Calculated properties

crystal; symmetry; case; functional; strong-absorption onset (α = 10 μm⁻¹) [eV]; R(589 nm) [%]; refractive index at 589 nm; extinction coefficient at 589 nm; refractive index at 193 nm; extinction coefficient at 193 nm
TlPS3; Immm; -; revPBE0; 4.355; 15.66; 2.310; 0.000; 3.234; 1.411
strontium orthostannate (Sr2SnO4); P4_2/ncm; uniaxial strain ∥ [001]: -1%; r2SCAN; 4.763; 10.23; 1.941; 0.000; 2.453; 0.562
InSbSSe2; P3m1; uniaxial strain ∥ [11-20]: -1%; rev-vdW-DF2; 1.504; 44.02; 3.954; 1.926; 1.214; 1.592
CaMg3Ge8O20; Pm; -; mBJ; 6.319; 7.193; 1.733; 0.000; 2.020; 0.169
CP2OSe2; P2_12_12_1; -; Hartree-Fock; 6.975; 10.85; 1.982; 0.000; 2.514; 0.000
CaAg2Se2; I4/mmm; -; HSE12s; 2.022; 34.41; 3.738; 0.589; 2.065; 1.562
Cd6STe5; P3m1; -; r2SCAN; 2.644; 24.55; 2.942; 0.238; 1.489; 2.062
chalcopyrite-type CuPN2; -; (001) biaxial strain, ε = +2.4%; r2SCAN; 3.475; 18.94; 2.541; 0.000; 2.198; 0.831